Simulation summary

Ag₂GeHgSe₄ (I4̄2m, no. 121) by r²SCAN+rVV10 -> cell volume V (16 atoms) 417.9 Å³